Simulation summary

compound	space group	case	functional	result
SnP2O6	P21/c	-	r²SCAN+rVV10	electrons per atom (filled shells, O 2p) 5.0; band centre from the valence band top (filled shells, O 2p) -3.96 eV
Ag2ZnP2O7	P42/mnm	-	DFT-r2SCAN	gap slope with pressure 3.8 meV/GPa; computed gap slope with log volume -0.27 eV; computed least direct gap slope with log volume -0.39 eV; hydrostatic bulk modulus 70.8 GPa
ZrNbSi	Pnma	(010) surface, film thickness 7.2 Å	DFT-PBEsol	work function 3.62 eV
In4AsP3	P-43m	-	DFT-HSE06	volume 26.4 Å³/atom
Ag2Nb4O11	R-3c	-	DFT-r2SCAN	gap slope with pressure -1.6 meV/GPa; computed gap slope with log volume 0.28 eV; computed least direct gap slope with log volume 0.84 eV; hydrostatic bulk modulus 170 GPa
Cr4O3F9	P1	-	r²SCAN+U	volume 11.3 Å³/atom
NaU2O2Br6	Immm	-	r²SCAN+rVV10	largest spin moment within a sphere 1.27 μB
NaZnP	P4/nmm	C on P's site	r²SCAN with HSE06 band edges	emission width at 300 K (electron capture at charge 0) 0.35 eV
Rh5Ga3	Cmmm	-	DFT-r2SCAN	states at the Fermi level per eV per atom of its element (Rh 4d) 0.74; states at the Fermi level per eV per atom of its element (Ga 4s) 0.047; states at the Fermi level per eV per atom of its element (Ga 4p) 0.13
Ba6Pd2Cu	C2/m	-	r²SCAN+rVV10	net magnetic moment 0.07 μB/atom
MgAg7In2Sn2	I4/mmm	-	DFT-r2SCAN	nearest neighbours (Ag–Sn) 2.78 Å; nearest neighbours (Ag–Ag) 2.81 Å; nearest neighbours (Mg–Ag) 2.81 Å; nearest neighbours (Ag–In) 2.88 Å
K3Ce2AcS6	C2/m	-	DFT-HSE06	computed band gap 3.17 eV